First-principles data

At the rev-vdW-DF2 level, SnTeSe in P2_1/m, #11 shows a total spin moment per formula unit of 0.00 μB. At the r2SCAN+rVV10 level, Cs4IrSbCl12 in P4/mmm, #123 (remark: the magnetic order is undecided) shows a total spin moment per formula unit of 0.28 μB. According to hybrid DFT (HSE06), Ru3Co3Cu2 in Pmm2, #25 (remark: another spin order may be lower) has a total spin moment per formula unit of 9.54 μB. At the r2SCAN+rVV10 level, KSbP2S6 in P21 shows a total spin moment per formula unit of 0.00 μB. According to DFT (r2SCAN), Li2Ba2Cd15 in R-3m, #166 has a total spin moment per formula unit of 0.00 μB. At the r2SCANh level, GaAl2As3 in Cc, #9 shows a total spin moment per formula unit of 0.00 μB. At the r2SCANh level, Ag2SnTe2Se in Cmc2_1, #36 shows a total spin moment per formula unit of 0.00 μB. According to r2SCAN+D4, As2Se2S in Pnma, #62 has a total spin moment per formula unit of 0.00 μB. At the r2SCAN+rVV10 level, K2OsCOBr5 in Pnma shows a total spin moment per formula unit of 0.00 μB. At the DFT (r2SCAN) level, WRe2Fe8Be4Si in P4/mmm, #123 shows a total spin moment per formula unit of 0.00 μB. At the DFT (r2SCAN) level, TmGaO3 in P6_3cm, #185 (remark: 4f moments left out) shows a total spin moment per formula unit of 0.00 μB. According to DFT (r2SCAN), SmGd3Al4O12 in Pm, #6 (remark: 4f moments left out; the magnetic order is undecided) has a total spin moment per formula unit of 7.0 μB. According to r2SCAN+U, RaCoO2Cl in Cmcm, #63 has a total spin moment per formula unit of 0.00 μB. According to HSEsol, In2TiO5 in Pnma, #62 has a total spin moment per formula unit of 0.00 μB. According to DFT-PBE, layered perovskite Sr2RuO4 in I4/mmm, #139 has a total spin moment per formula unit of 0.00 μB. At the DFT (r2SCAN) level, Zr5TaZn4 in P4/mmm shows a total spin moment per formula unit of 0.00 μB. At the DFT (r2SCAN) level, TiTaCo6 in Pmm2, #25 (remark: doubtful; another spin order may be lower) shows a total spin moment per formula unit of 6.94 μB. At the DFT (r2SCAN) level, CdAl3SnAs5 in P1, #1 shows a total spin moment per formula unit of 0.00 μB. According to rVV10, YbMn2Sb2 in P-3m1, #164 (remark: not the ground state; doubtful: it relaxed to a cell whose proportions differ from the given one's by over 8%; 4f moments left out) has a total spin moment per formula unit of 6.61 μB. At the PBE+U level, Sr3VMn2O9 in R-3m, #166 (remark: another spin order may be lower) shows a total spin moment per formula unit of 7.01 μB. At the DFT (r2SCAN) level, Y2CF2 in P-3m1, #164 shows a total spin moment per formula unit of 0.00 μB. At the r2SCAN0 level, rock-salt CrN in Fm-3m (remark: in its own antiferromagnetic order) shows a total spin moment per formula unit of 0.00 μB. At the EV93 level, TiWCo2Si4 in P2/m shows a total spin moment per formula unit of 0.00 μB. At the DFT (r2SCAN) level, HfTa2Sn3 in F222, #22 shows a total spin moment per formula unit of 0.00 μB. According to DFT (r2SCAN), KMnVO4 in Pnma, #62 has a total spin moment per formula unit of 0.00 μB. At the DFT (r2SCAN) level, Ca4Au in Pm-3m, #221 shows a total spin moment per formula unit of 0.16 μB. According to DFT (r2SCAN), Mg16CdAl12 in I-43m, #217 has a total spin moment per formula unit of 0.00 μB. At the DFT (r2SCAN) level, TiNiGa in P-62m, #189 (remark: the magnetic order is undecided) shows a total spin moment per formula unit of 0.15 μB. According to DFT (r2SCAN), ZrTa3C4 in Cmmm, #65 has a total spin moment per formula unit of 0.00 μB. At the r2SCANh level, TlCuZn10S12 in Cm, #8 shows a total spin moment per formula unit of 0.00 μB. At the DFT (r2SCAN) level, Sr2ZrSe4 in P-62m, #189 shows a total spin moment per formula unit of 0.00 μB. At the DFT (r2SCAN) level, BaAl(BO3)F2 in P-62c shows a total spin moment per formula unit of 0.00 μB.